Calculated properties

At the r2SCAN level, TaTiAcO6 (No. 5) shows a cell volume (36 atoms) of 498.6 Å³. At the PBEsol level, TiAg2F6 (No. 162) shows a volume of the conventional unit cell (9 atoms) of 128.3 Å³. According to r²SCAN+rVV10, In4Au5Ni (No. 12) has a unit-cell volume (20 atoms) of 400.3 Å³. According to r2SCAN, Hf5Te4 (No. 87) has a unit cell volume (18 atoms) of 436.0 Å³ and a volume per atom of 24.22 Å³. At the MS2 level, TiS (No. 187) shows a unit cell volume (Z = 1) of 29.65 Å³. According to r2SCAN, Nb2NiO6 (No. 136) has a cell volume of 202.7 Å³ and a number of atoms in the cell of 18. According to r²SCANh, GaZnPS (No. 160) has a conventional cell volume (hexagonal axes, Z = 6) of 478.6 Å³. According to PBE0, UO2 (No. 225) has a volume of the unit cell (Z = 4) of 163.0 Å³ and a volume per atom of 13.58 Å³.